Calculated properties

r²SCAN+rVV10 gives MoY2Te3O12 (Pnma, #62) a unit cell volume (Z = 4) of 1000 Å³.
LDA predicts that CdO (Fm-3m, #225) has a unit-cell volume (8 atoms) of 100.5 Å³ and a volume per atom of 12.56 Å³.
HSE06 predicts that hcp Cu has a cell volume V of 23.99 Å³ and a number of atoms in the cell of 2.
GGA-PBE gives Ni3Co3Cu2 (P-4m2, #115) a unit cell volume (8 atoms) of 89.20 Å³.
CHGNet 0.3.0 (machine-learned potential) predicts that B2 ZnY has a unit cell volume of 46.17 Å³ and a number of atoms in the cell of 2.
GGA-PBE gives Hf7O11N2 (P1) a unit cell volume (20 atoms) of 234.0 Å³.
MACE-MPA-0 (machine-learned potential) gives Cd2PbSe3 (Imm2, #44) a cell volume V of 404.0 Å³ and a number of formula units Z of 2.
r²SCAN gives YKO2 (P6_3/mmc, #194) a volume of the conventional unit cell (Z = 2) of 128.3 Å³.
BLYP predicts that inverse spinel Fe2CuO4 (Imma, #74) has a unit cell volume of 310.0 Å³, a number of atoms in the cell of 28 and a volume per atom of 11.07 Å³.
r²SCAN+U predicts that V3Rb2F8 (C2/m, #12) has a unit-cell volume (26 atoms) of 446.2 Å³ and a volume per atom of 17.16 Å³.
GGA-PBEsol gives Pb2PTaO6 (Amm2, #38) a unit cell volume of 283.5 Å³ and a number of formula units Z of 2.
GGA-PBEsol predicts that ZrHfS2Se2 (C2, #5) has a conventional cell volume (24 atoms) of 720.4 Å³.